{"compound": "LiCuGa₂", "space_group": "Fm3̄m", "method": "r²SCAN+rVV10", "redness minus yellowness (a* − b*)": 1.0}